Computed values

At the r²SCAN+rVV10 level, La8Bi3Sb3 [C2] shows a mean La Bader volume of 26.2 Å^3, a mean Bi Bader volume of 43.5 Å^3 and a mean Sb Bader volume of 42.0 Å^3.